BaPtAl2 [R-3m] was studied in r2SCAN, where its ⟨V_Bader⟩(Ba) equals 31.0 Å^3, its ⟨V_Bader⟩(Pt) equals 42.4 Å^3 and its ⟨V_Bader⟩(Al) equals 13.3 Å^3.

Ba₁₂Au₅In [Immm] was studied in r2SCAN, where its ⟨V_Bader⟩(Ba) equals 38.1 Å^3, its ⟨V_Bader⟩(Au) equals 43.5 Å^3 and its ⟨V_Bader⟩(In) equals 68.2 Å^3.

Within r2SCAN, YIr₂Si [I4₁/amd] is found to have a ⟨V_Bader⟩(Y) of 14.4 Å^3, a ⟨V_Bader⟩(Ir) of 23.8 Å^3 and a ⟨V_Bader⟩(Si) of 9.3 Å^3.

Within r2SCAN+rVV10, MgSe [Pmmn] is found to have a ⟨V_Bader⟩(Mg) of 6.8 Å^3 and a ⟨V_Bader⟩(Se) of 48.3 Å^3.

Ti₃C₂ [C2/m] was studied in r2SCAN, where its ⟨V_Bader⟩(Ti) equals 11.1 Å^3 and its ⟨V_Bader⟩(C) equals 13.6 Å^3.

K₂ScPaSe₄ [P2/m] was studied in r2SCAN+rVV10, where its ⟨V_Bader⟩(K) equals 20.9 Å^3, its ⟨V_Bader⟩(Sc) equals 11.6 Å^3, its ⟨V_Bader⟩(Pa) equals 22.1 Å^3 and its ⟨V_Bader⟩(Se) equals 35.9 Å^3.

Within r2SCAN, Zr₄FeCoAs₂ [Pm] is found to have a ⟨V_Bader⟩(Zr) of 15.1 Å^3, a ⟨V_Bader⟩(Fe) of 18.9 Å^3, a ⟨V_Bader⟩(Co) of 18.5 Å^3 and a ⟨V_Bader⟩(As) of 22.6 Å^3.

Within r2SCAN+rVV10, C₁₀H₁₆N₂S₄ [P1̄] is found to have a ⟨V_Bader⟩(C) of 8.5 Å^3, a ⟨V_Bader⟩(H) of 6.6 Å^3, a ⟨V_Bader⟩(N) of 11.0 Å^3 and a ⟨V_Bader⟩(S) of 27.0 Å^3.

Sc5Pt9Si7 [P-6] was studied in r2SCAN, where its ⟨V_Bader⟩(Sc) equals 10.6 Å^3, its ⟨V_Bader⟩(Pt) equals 22.1 Å^3 and its ⟨V_Bader⟩(Si) equals 11.9 Å^3.

Within r2SCAN+rVV10, Cs3KNa2As2 [P3m1] is found to have a ⟨V_Bader⟩(Cs) of 42.7 Å^3, a ⟨V_Bader⟩(K) of 25.1 Å^3, a ⟨V_Bader⟩(Na) of 13.4 Å^3 and a ⟨V_Bader⟩(As) of 59.0 Å^3.

C₁₂H₁₄Cu₃I₃N₄S [P1̄] was studied in r2SCAN+rVV10, where its ⟨V_Bader⟩(Cu) equals 14.4 Å^3, its ⟨V_Bader⟩(C) equals 9.3 Å^3, its ⟨V_Bader⟩(N) equals 13.7 Å^3, its ⟨V_Bader⟩(H) equals 6.6 Å^3, its ⟨V_Bader⟩(S) equals 22.4 Å^3 and its ⟨V_Bader⟩(I) equals 45.0 Å^3.

Within r2SCAN, Y6Ni2Cu [Immm] is found to have a ⟨V_Bader⟩(Y) of 21.7 Å^3, a ⟨V_Bader⟩(Ni) of 26.5 Å^3 and a ⟨V_Bader⟩(Cu) of 35.1 Å^3.